Calculated properties

| Formula | Symmetry | Functional | Result |
|---|---|---|---|
| chalcopyrite AgGaS₂ | I4̄2d | SevenNet-0 (machine-learned potential) | unit-cell volume 354.5 Å³; number of atoms in the cell 16 |
| Rb2AuPuO6 | I4/mmm | DFT-r2SCAN | volume of the unit cell (Z = 2) 326.6 Å³ |
| GaInSSe | Cm | rVV10 | volume of the unit cell (16 atoms) 422.1 Å³ |
| Cl₆PbRb₂ | Fm3̄m | DFT-PBEsol | unit cell volume (36 atoms) 1059 Å³ |